Compound; Space group; Theory; net magnetic moment of the monolayer [μB per formula unit]; Monolayer thickness t (top to bottom atomic plane) [Å]; Basal spacing of the crystal [Å]; d_min (interlayer, atom to atom) [Å]
monoclinic CrCoSe4; No. 10; r2SCAN+rVV10; 2.76; 3.01; 5.47; 3.35